2H-SnS2, sulfur vacancy (V_S)
functional: r2SCAN+rVV10 with HSE06 band edges
remark: further charges may be stable
(2+/+) defect level above the top of the valence band: 1.25 eV
(2+/+) defect level below the bottom of the conduction band: 1.07 eV
(+/0) defect level above the top of the valence band: 1.35 eV
(+/0) defect level below the bottom of the conduction band: 0.97 eV

Ca3Ga2 in No. 71
functional: r²SCAN
real part of the relative permittivity at 633 nm: -5.1
imaginary part of the dielectric constant at a wavelength of 633 nm: 15

Ag3SF in No. 146, p-type carriers
functional: HSE06 with spin–orbit coupling
largest ratio of power factor to scattering time at 300 K: 18 ×10¹⁰ W/(m K² s)
largest ratio of power factor to scattering time at 600 K: 47 ×10¹⁰ W/(m K² s)
largest ratio of power factor to scattering time at 900 K: 65 ×10¹⁰ W/(m K² s)

C12H16ClN in P21
functional: r2SCAN+rVV10
me*: 11.00 mₑ

CsAgO2 in Cmcm
functional: r2SCAN shifted to the HSE06 gap
static index of refraction (electronic only): 1.95
electronic contribution to the dielectric constant: 3.80
n(589 nm): 2.05
Δn (long-wavelength limit): 0.572
optical anisotropy Δn (589 nm): 0.703
Abbe number Vd: 11

LaSc2Al3 in P4/mmm
functional: r²SCAN
shear elastic modulus: 39.3 GPa
Young's modulus of elasticity: 98.9 GPa
Poisson's ratio ν: 0.26
ρ_calc: 3.93 g/cm³
bulk modulus of elasticity: 67.9 GPa
universal anisotropy index A^U: 4.1

MgSb3 in No. 63
functional: r2SCAN+rVV10
PDOS(EF) of antimony 5s orbitals per eV per atom of Sb: 0.036
PDOS(EF) of antimony 5p orbitals per eV per atom of Sb: 0.66

KAsTeO6 in No. 149
functional: r²SCAN
incompressibility: 66 GPa